Calculated properties

According to SevenNet-l3i5 (machine-learned potential), trigonal GaCu2ScO4 in P-3m1, no. 164 has a cell volume V of 97.46 Å³, a number of formula units Z of 1 and a volume per atom of 12.18 Å³.
At the r2SCAN+rVV10 level, ScTe5 in Cmcm shows a cell volume V (24 atoms) of 805.7 Å³.
According to r2SCAN, trigonal Ba3STe2 in P-3m1, no. 164 has a cell volume V of 240.3 Å³ and a number of formula units Z of 1.
At the PET-OMat-S (machine-learned potential) level, trigonal Cu7GeSi in P3m1, no. 156 shows a cell volume V (9 atoms) of 111.2 Å³.